Calculations on YCo₅ in P6/mmm with r²SCAN yield a cell volume V (Z = 1) of 82.32 Å³ and a volume per atom of 13.72 Å³.